DFT results

V2CuGa (space group P4/mmm); PBEsol; conventional cell volume (Z = 1) 50.89 Å³
Y2Cu3 (space group Cmcm); r2SCAN; conventional cell volume 392.2 Å³; number of formula units Z 4
GaIn5P3Sb3 (space group Pmm2); PBEsol; conventional cell volume (12 atoms) 345.1 Å³; volume per atom 28.76 Å³
ZnGeP2 (ZGP) (space group P-4m2); r²SCAN+rVV10; conventional cell volume 78.80 Å³; number of atoms in the cell 4
ZrNbO4 (space group P21); LDA; conventional cell volume (12 atoms) 131.7 Å³
Cd4Ag4Bi3Sb (space group I4mm); PBEsol; conventional cell volume (24 atoms) 557.7 Å³
Pt2Al (space group Pnma); MEAM (force field); conventional cell volume 173.7 Å³; number of atoms in the cell 12
Rb4Li8Bi3 (space group P-3m1); r²SCAN+rVV10; conventional cell volume 529.9 Å³; number of atoms in the cell 15
Ta4NiH5 (space group Pbcm); r2SCAN; conventional cell volume (40 atoms) 377.6 Å³; volume per atom 9.440 Å³
Ba4Tl3InBi3As (space group Cm); PBEsol; conventional cell volume 889.6 Å³; number of atoms in the cell 24; volume per atom 37.07 Å³
BiSb3SeTe5 (space group R3m); PBE+D3(BJ); conventional cell volume (hexagonal axes, Z = 3) 932.4 Å³
CaAg3Si (space group I4mm); r²SCAN+SOC; conventional cell volume 204.9 Å³; number of atoms in the cell 10
Ti6C2N (space group P42/mnm); MACE-MPA-0 (machine-learned potential); conventional cell volume 230.3 Å³; number of atoms in the cell 18
Nb3VMn8 (space group P1); r2SCAN; conventional cell volume (12 atoms) 173.8 Å³
SrMg2 (space group P63/mmc); MACE-MPA-0 (machine-learned potential); conventional cell volume (12 atoms) 377.9 Å³
SrAuO2 (space group C2/m); r2SCAN; conventional cell volume (Z = 4) 254.2 Å³